orthorhombic MgCd2Zn2S5 (#44) by hybrid DFT (HSE06) => conventional cell volume 452.2 Å³, number of formula units Z 2, volume per atom 22.61 Å³
hexagonal Al2SeS (#186) by DFT (LDA) => conventional cell volume 179.1 Å³, number of formula units Z 2
Lu2Pt3PdGa2 (P3m1) by DFT (PBEsol) => conventional cell volume (8 atoms) 141.7 Å³
Ga4SbAs3 (P3m1) by DFT (PBEsol) => conventional cell volume (8 atoms) 193.1 Å³, volume per atom 24.14 Å³